Computed values

Compound & Symmetry & System & Theory & Result \\
\hline
Hf3Ta2NbC6 & P-1 & neutral Nb-on-Hf antisite (site 1 of 2), 24-atom cell & PBEsol+DMFT & highest long-lived on-site d-electron moment in the paramagnetic (PM) phase 0.079 Bohr magnetons; largest unscreened (instantaneous) d-shell local moment 1.659 Bohr magnetons \\
ZrNiZn5 & No. 123 & - & DFT (r2SCAN) & abs(C_Q) for Ni 2.68 MHz; max. NQR freq. (Ni) 1.34 MHz \\
CsAg2Br3 & No. 63 & - & r2SCAN+rVV10 & heat of formation -0.96 eV/atom \\
Sr2Cu3InGe4 & No. 115 & - & DFT (r2SCAN) & partial DOS of Sr 4d states at E_F per eV and Sr atom 0.23; partial DOS of Cu 3d states at E_F per eV and Cu atom 0.14; partial DOS of In 5s states at E_F per eV and In atom 0.010; partial DOS of In 5p states at E_F per eV and In atom 0.11; partial DOS of Ge 4s states at E_F per eV and Ge atom 0.029; partial DOS of Ge 4p states at E_F per eV and Ge atom 0.43 \\
Pd5Zn & No. 189 & - & DFT (r2SCAN) & net magnetic moment μ 0.00 μB/atom \\
Lu2Ta2O7 & No. 227 & p-type transport & HSE06 + SOC & S (900 K, doping 1e+18 cm⁻³) 36 μV/K; S (900 K, doping 1e+19 cm⁻³) 38 μV/K; S (900 K, doping 1e+20 cm⁻³) 52 μV/K; S (900 K, doping 1e+21 cm⁻³) 44 μV/K \\
Li8Au & I4/mmm & - & DFT (r2SCAN) & heat of formation -0.17 eV/atom \\
InAl2N3 & P3m1 & - & DFT-PBEsol & calculated E_g^dir 1.138 eV \\